First-principles data

As$_2$GaIn$_2$Sb in P$\bar{3}$m1 was studied in r2SCAN, where its cell volume V equals 139.7 Å³ and its number of formula units Z equals 1.
Within Stillinger-Weber (force field), Cd$_2$S$_3$Zn in Cmc2$_1$ is found to have a cell volume V of 553.1 Å³ and a number of formula units Z of 4.
Within MACE-MPA-0 (machine-learned potential), Au6InSn in P-6m2 is found to have a cell volume V of 155.3 Å³, a number of formula units Z of 1 and a volume per atom of 19.42 Å³.
BaBiFMg in P4/nmm was studied in PET-MAD-S 1.6 (machine-learned potential), where its cell volume V equals 215.7 Å³, its number of atoms in the cell equals 8 and its volume per atom equals 26.96 Å³.
BN in P-6m2 was studied in r2SCAN+rVV10, where its cell volume V equals 35.11 Å³ and its number of atoms in the cell equals 4.
Within PBE, W in Im-3m is found to have a cell volume V of 32.28 Å³ and a number of atoms in the cell of 2.
Within rev-vdW-DF2, cubic scandium mononitride is found to have a cell volume V (Z = 4) of 90.56 Å³ and a volume per atom of 11.32 Å³.
Within SevenNet-0 (machine-learned potential), LaP$_2$Ru$_2$ in I4/mmm is found to have a cell volume V of 178.8 Å³ and a number of formula units Z of 2.
Within r2SCAN+D3(BJ), In$_2$S$_2$Se$_3$Zn$_2$ in P$\bar{3}$m1 is found to have a cell volume V of 208.5 Å³ and a number of atoms in the cell of 9.
Within PET-OMAD-S (machine-learned potential), LaNRh$_2$Si$_2$ in I4/mmm is found to have a cell volume V (12 atoms) of 186.6 Å³.
Within PBE+D3(BJ), Au$_2$Br$_2$ClCu in P3m1 is found to have a cell volume V of 123.9 Å³ and a number of formula units Z of 1.
Ge$_3$Si in Pmc2$_1$ was studied in PET-OMat-S (machine-learned potential), where its cell volume V equals 183.0 Å³ and its number of formula units Z equals 2.
Cs$_2$O$_6$PbTe$_2$ in R$\bar{3}$m was studied in r2SCAN, where its cell volume V (hexagonal axes) equals 734.2 Å³, its number of atoms in the cell equals 33 and its volume per atom equals 22.25 Å³.
Within r2SCAN, Au$_2$HgMg$_3$ in P4/mmm is found to have a cell volume V (6 atoms) of 110.8 Å³ and a volume per atom of 18.47 Å³.
PbSn$_2$Ta$_9$ in C2/m was studied in vdW-DF-C09, where its cell volume V equals 445.3 Å³ and its number of atoms in the cell equals 24.
Within r2SCAN+SOC, CuSn in P6/mmm is found to have a cell volume V (6 atoms) of 114.7 Å³ and a volume per atom of 19.11 Å³.
TaV$_5$ in P$\bar{3}$m1 was studied in SOGGA, where its cell volume V (Z = 1) equals 82.46 Å³.
Within HSE06, Co$_2$Ga$_3$Mn in P4/mmm (remark: doubtful) is found to have a cell volume V (Z = 1) of 80.06 Å³.
AlGaSe$_4$Zn in I$\bar{4}$ was studied in r2SCAN+rVV10, where its cell volume V (Z = 2) equals 332.5 Å³.
Co$_{15}$Cu$_7$GePt$_5$ in P$\bar{3}$m1 was studied in r2SCAN, where its cell volume V (56 atoms) equals 672.6 Å³ and its volume per atom equals 12.01 Å³.
Within HISS, Ba2SrMn2O8 in R-3m is found to have a cell volume V (hexagonal axes, Z = 3) of 580.8 Å³.
Within vdW-DF3-opt2, rutile-type ruthenium oxide is found to have a cell volume V of 62.89 Å³, a number of formula units Z of 2 and a volume per atom of 10.48 Å³.
CoGaInO$_6$Sc in R3 was studied in PBE0, where its cell volume V (hexagonal axes, 30 atoms) equals 314.4 Å³ and its volume per atom equals 10.48 Å³.
MoTa$_2$ in P4/nmm was studied in GAM, where its cell volume V equals 104.2 Å³ and its number of atoms in the cell equals 6.
IrRh2Al3 in C2/m was studied in PBEsol, where its cell volume V (24 atoms) equals 317.2 Å³.
Y2RuO5 in P21/c was studied in r2SCAN+rVV10, where its cell volume V equals 397.1 Å³ and its number of formula units Z equals 4.
Within PBE, BaNi$_2$P$_2$ in I4/mmm is found to have a cell volume V (Z = 2) of 187.0 Å³.
AsNaS$_2$ in R$\bar{3}$m was studied in mBEEF, where its cell volume V (hexagonal axes, Z = 3) equals 237.1 Å³.
In3AlP3As in Pmm2 was studied in r2SCAN, where its cell volume V equals 199.4 Å³ and its number of formula units Z equals 1.
Within PBE, CrO$_6$Se$_2$ in P2$_1$/c is found to have a cell volume V (18 atoms) of 271.2 Å³.
ScPtNiSi2 in I4mm was studied in PBEsol, where its cell volume V equals 149.7 Å³, its number of atoms in the cell equals 10 and its volume per atom equals 14.97 Å³.
As$_2$BaCd$_2$O$_8$ in R$\bar{3}$ was studied in r2SCAN, where its cell volume V (hexagonal axes) equals 548.0 Å³ and its number of formula units Z equals 3.